Formula; Space group; Theory; Remark; Highest optical phonon frequency at Γ [1/cm]
K3RbBeAs2; R3m; r2SCAN+D3(BJ)-ATM; without LO-TO splitting; 795